At the DFT (r2SCAN) level, cubic Co3S4 (tricobalt tetrasulfide) (#227) shows an average on-site IFC (Co) of 218 N/m and an average on-site IFC (S) of 187 N/m. At the DFT (PBEsol) level, tetragonal Al5As4Sb (#119) shows an elastic tensor component C33 of 99.66 GPa, an elastic tensor component C44 of 46.99 GPa, an isotropic Poisson ratio (VRH) of 0.270, an empirically predicted hardness HV of 5.550 GPa, an isotropic aggregate VP of 5.510 km s⁻¹ and a vt (polycrystal) of 3.092 km s⁻¹. At the DFT (r2SCAN) level, tetragonal CuSr2Zn7 (#115) (remark: metallic, and in good metals electrons carry most of the heat) shows a B/G of 3.07, a longitudinal acoustic velocity of 3.75 km s⁻¹, a transverse sound velocity of 1.78 km s⁻¹, an average speed of sound of 2.01 km s⁻¹, a Debye temperature TD of 221 K and a minimum lattice thermal conductivity of 0.56 W/mK. At the r2SCAN+rVV10 level, triclinic C15H10ClN3O5 (#2) shows a distance to the convex hull of 408 meV/atom, an E_coh per atom of 5.11 eV atom⁻¹ and a density of 1.69 g/cc. According to DFT (r2SCAN), cubic GeO8V4 (#216) (remark: the magnetic order is undecided) has a magnetic moment per atom of 0.00 μB/atom. At the DFT (PBE) level, δ-AsNaSe2 shows a formation energy from the elements of -0.55 eV atom⁻¹. At the hybrid DFT (HSE06) level, Ba3AgNb2O9 (C2/m) shows a max abs(m) in Ag atomic spheres of 0.54 μ_B and a max abs(m) in O atomic spheres of 0.10 μ_B. At the r2SCAN+rVV10 level, MgIn2S4(100) [Fd-3m] covered by PtCoO2(0001) [R-3m] (remark: this method failed a lab check: work of separation) shows a work of separation W_sep of 3.04 J m⁻². At the r2SCAN+rVV10 level, monoclinic B2BaS4 (#9) shows a formation energy from the elements of -1.17 eV atom⁻¹. At the DFT (r2SCAN) level, monoclinic Ca8Ga2Ir (#12) shows a formation energy from the elements of -0.31 eV atom⁻¹. At the DFT (r2SCAN) level, rhombohedral EuO2Rb (#166) (temperature: 600 K) shows a κL of 3.1 W/mK, a κ_lat without phonon-isotope scattering of 3.1 W/mK, a lattice thermal conductivity including grain-boundary scattering (100 nm grains) of 2.6 W/mK, a thermal diffusivity α (lattice only) of 1.4 mm²/s, a volumetric heat capacity at constant volume of 2.24 MJ/(m³ K) and a heat-capacity-weighted anharmonic linewidth-to-frequency ratio in percent of 4.7. At the DFT (LDA) level, Fe3Ge (Pm-3m) (-1.6% biaxial strain in the (001) plane) shows a magnetic moment per atom of 1.54 μB/atom. In the lab, unstrained Fe3Ge (cubic, Pm-3m) shows a saturation moment per atom of 1.65 μB. At the r2SCAN+rVV10 shifted to the HSE06 gap level, C6H10O (P212121) shows a RI at 589 nm (along a) of 1.62, a nb(589 nm) of 1.64 and a nc(589 nm) of 1.57. At the DFT (r2SCAN) level, tetragonal LaRhRuSi2 (#119) shows a K0 of 131 GPa. According to hybrid DFT (HSE06), monoclinic N6UY5 (#12) has a calculated E_gap of 0.00 eV. At the r2SCAN with HSE06 band edges level, Sr on Sc's site in SrSc2O4 (Pnma) (site 4c at 0.07 0.25 0.39, in the growth that favours it most) (remark: further charges may be stable) shows a defect formation energy at mid-gap of 0.44 eV. According to r2SCAN+rVV10, triclinic C22H24CuN6O10 (#2) has a K0 of 19 GPa. At the MACE-MPA-0 (machine-learned potential) level, CdZn4STe4 (I-4) shows a K0 of 45 GPa. At the DFT (r2SCAN) level, monoclinic AlZn3 (#12) shows a stiffness coefficient c46 of -19.0 GPa. According to DFT (r2SCAN), tetragonal Ag2BaGe2 (#139) has a (ρλ)_max (worst transport axis) of 18.3 ×10⁻¹⁶ Ω m². According to r2SCAN+rVV10 with HSE06 band edges, Zn2SnO4(010) [Imma] [spinel (110)] on a TiS3(001) [P21/m] substrate has a VBO (Zn2SnO4 − TiS3) of -0.43 eV and a CBO (Zn2SnO4 − TiS3) of 1.30 eV. At the r2SCAN+rVV10 level, La2O3(0001) [P-3m1] covered by MoC(10-10) [P-6m2] (remark: this method failed a lab check: work of separation) shows a work of separation W_sep of 1.34 J m⁻². According to r2SCAN+rVV10, the 237Np Mössbauer spectrum of rhombohedral CrNp3Rb3Se8 (#166) has an isomer shift at Np nuclei (NpAl2 standard) of 12 mm/s. At the DFT (PBEsol) level, Sr2AuAs (Fm-3m) shows a softest optical mode frequency at q = 0 (negative if unstable) of 64.06 1/cm.